Computed values

Compound; Space group; Theory; CIE 1976 lightness; CIELAB red-green coordinate a*; Yellowness (b*); Metric chroma C*ab
LaAu₄Ga; Cmcm, no. 63; r²SCAN; 83; 0.00; 12; 12
Mg₅Ag₄Ga; P4/mmm, no. 123; r²SCAN; 92; -3; 1; 3
LaNb2Al4; I4/mmm; r²SCAN; 77; -2; -5; 6
Sc₂Zn₃Ga₃; Pmmm, no. 47; r²SCAN; 83; -2; -2; 3